DFT results

Li₃SbTe₄ (P4̄3m) by DFT (PBE) => unit cell volume 318.5 Å³, number of formula units Z 1, volume per atom 39.81 Å³
Mn₄Co₃Ni (Amm2) by PET-OMat-S (machine-learned potential) => unit cell volume (Z = 2) 170.1 Å³
NbZnCu₄ (F4̄3m) by optB86b-vdW => unit cell volume (Z = 4) 317.0 Å³, volume per atom 13.21 Å³
YPt3B2 (P6/mmm) by DFT (PBEsol) => unit cell volume 82.95 Å³, number of formula units Z 1
SrRuSe3 (Imma) by DFT (PBEsol) => cell volume (20 atoms) 436.3 Å³
NaBiTe₂ (Fd3̄m) by r2SCAN+rVV10 => unit cell volume (Z = 16) 2056 Å³, volume per atom 32.13 Å³
KLiTe2 (P63/mmc) by MACE-MPA-0 (machine-learned potential) => unit cell volume 290.3 Å³, number of atoms in the cell 8, volume per atom 36.29 Å³
CdSiCTe (R3m) by DFT (PBEsol) => volume of the unit cell (hexagonal axes, Z = 3) 261.0 Å³
kesterite-type copper magnesium tin selenide by r2SCAN+rVV10 => unit cell volume 378.7 Å³, number of formula units Z 2
Sr(OH)2·2H2O (Aea2) by r2SCAN+rVV10 => cell volume 416.2 Å³, number of atoms in the cell 44, volume per atom 9.460 Å³
Ca₄S₃O (Pm3̄m) by PET-MAD-S 1.6 (machine-learned potential) => volume of the conventional unit cell (8 atoms) 170.0 Å³
CoAl₂ (I4/mmm) by AM05 => volume of the unit cell (Z = 4) 175.5 Å³
KLiZnTe₂ (I4̄m2) by WC => volume of the unit cell (10 atoms) 276.0 Å³, volume per atom 27.60 Å³
ZnZr₃N₄ (I4/mmm) by DFT-LDA => unit cell volume 180.5 Å³, number of formula units Z 2
Y6Ag2Ge (P-62m) by DFT (r2SCAN) => volume of the conventional unit cell 243.5 Å³, number of atoms in the cell 9
HoCrTeO₆ (P3̄1c) by r2SCAN+U => unit cell volume (18 atoms) 218.5 Å³, volume per atom 12.14 Å³